First-principles data

Task: estimate the r²SCAN+rVV10 result for Cu(111) on Ga2O3(100) (β-gallia structure) (remark: this method failed a lab check: a work of adhesion's change between two substrates).
Answer: work of separation 0.800 J/m², work of adhesion (at most twice the metal's surface energy) 0.800 J/m² and contact angle 125 degrees

Q: What does r²SCAN+rVV10 give for cubic ZrN(100) with a tetragonal WB(001) overlayer?
A: The work of separation is 3.77 J/m², the shortest distance across is 2.23 Å and the contact potential is 2.46 eV.

Q: What does r²SCAN+rVV10 give for tetragonal Sr2TiO4(001) with a tetragonal BaHBr(001) overlayer?
A: The work of separation is 0.27 J/m², the shortest distance across is 3.37 Å and the interface dipole is 0.30 eV.

Task: estimate the r²SCAN+rVV10 result for rhombohedral Bi2Te2S(0001) with a tetragonal TaP(103) overlayer (remark: this method failed a lab check: work of separation).
Answer: work of separation 0.44 J/m²

Task: estimate the r²SCAN+rVV10 result for hexagonal Co(0001) with a hexagonal Mg(0001) overlayer.
Answer: work of separation 2.59 J/m², shortest distance across 2.53 Å and contact potential -1.19 eV

Q: What does r²SCAN+rVV10 give for orthorhombic GeSe(001) with a cubic ScNiSb(110) overlayer?
A: The work of separation is 1.27 J/m², the shortest distance across is 2.37 Å and the interface dipole is -0.73 eV.

Q: What does r²SCAN+rVV10 give for Ag(001) bonded to Al-ended Ti2AlN(0001)?
A: The work of separation is 2.35 J/m², the work of adhesion (at most twice the metal's surface energy) is 2.35 J/m², the contact angle is 35.4 degrees and the spacing is 2.09 Å.

Q: What does r²SCAN+rVV10 give for Cr(110) on ZrO2(−111) (baddeleyite structure) (remark: this method failed a lab check: a work of adhesion's change between two substrates)?
A: The work of separation is 2.08 J/m², the work of adhesion (at most twice the metal's surface energy) is 2.08 J/m² and the contact angle is 110 degrees.

Q: What does r²SCAN+rVV10 give for hexagonal WC(11-20) with a cubic Na(100) overlayer, lattice match 4?
A: The work of separation is 1.60 J/m², the shortest distance across is 2.40 Å and the contact potential is -2.14 eV.

Task: estimate the r²SCAN+rVV10 result for tetragonal CuGaTe2(110) with a tetragonal CdSnAs2(110) overlayer.
Answer: work of separation 1.18 J/m², shortest distance across 2.35 Å and interface dipole 0.02 eV

Q: What does r²SCAN+rVV10 give for orthorhombic ZnGeN2(100) with an orthorhombic Cu2HgSiS4(110) overlayer?
A: The work of separation is 0.99 J/m², the shortest distance across is 1.72 Å and the interface dipole is 0.15 eV.

Q: What does r²SCAN+rVV10 give for Fm-3m MgO(100) on P4/nmm LaOBr(001)?
A: The work of separation is 0.288 J/m², the shortest distance across is 3.06 Å and the interface dipole is 0.208 eV.

Q: What does r²SCAN+rVV10 give for triclinic Te3SeO8(001) with a monoclinic La2SiO5(010) overlayer?
A: The work of separation is 0.75 J/m², the shortest distance across is 2.16 Å and the interface dipole is 0.21 eV.

Q: What does r²SCAN+rVV10 give for P-4m2 AlInAs2(112) [zincblende (110)] on R-3m B6As(10-11)?
A: The work of separation is 1.91 J/m², the shortest distance across is 2.14 Å and the interface dipole is -0.741 eV.

Task: estimate the r²SCAN+rVV10 result for cubic Cu(100) with a hexagonal NbN(10-10) overlayer.
Answer: work of separation 2.02 J/m², shortest distance across 2.00 Å and contact potential 0.89 eV

Q: What does r²SCAN+rVV10 give for cubic PbTiO3(100) with a cubic GaSb(100) overlayer?
A: The work of separation is 0.745 J/m², the shortest distance across is 1.99 Å and the interface dipole is 0.683 eV.

Q: What does r²SCAN+rVV10 give for cubic LiF(100) with a tetragonal SnF4(001) overlayer?
A: The work of separation is 0.213 J/m², the shortest distance across is 2.19 Å and the interface dipole is -0.184 eV.

Q: What does r²SCAN+rVV10 give for P4/mmm MnGa(001) on P4/nmm BiOCl(001) (remark: this method failed a lab check: work of separation)?
A: The work of separation is 0.51 J/m².

Q: What does r²SCAN+rVV10 give for monoclinic Cu2GeSe3(010) with a cubic YNiBi(110) overlayer?
A: The work of separation is 1.54 J/m², the shortest distance across is 2.24 Å and the interface dipole is -1.07 eV.

Q: What does r²SCAN+rVV10 give for tetragonal AgAlSe2(101) with an orthorhombic Sb2Se3(100) overlayer?
A: The work of separation is 0.264 J/m², the shortest distance across is 2.49 Å and the interface dipole is -0.806 eV.

Task: estimate the r²SCAN+rVV10 result for orthorhombic Bi2TeO6(010) with a cubic VIr3(100) overlayer (remark: this method failed a lab check: work of separation).
Answer: work of separation 3.70 J/m²

Q: What does r²SCAN+rVV10 give for hexagonal WC(11-20) with a monoclinic NbTe2(20-1) overlayer?
A: The work of separation is 1.41 J/m², the shortest distance across is 2.57 Å and the contact potential is 0.174 eV.

Q: What does r²SCAN+rVV10 give for CuAu(101) on GaPO4(01−12) (berlinite structure) (remark: this method failed a lab check: a work of adhesion's change between two substrates)?
A: The work of separation is 0.85 J/m², the work of adhesion (at most twice the metal's surface energy) is 0.85 J/m² and the contact angle is 113 degrees.

Task: estimate the r²SCAN+rVV10 result for tetragonal Ag2BaGeS4(001) with a tetragonal V5Si3(100) overlayer (remark: this method failed a lab check: work of separation).
Answer: work of separation 2.60 J/m²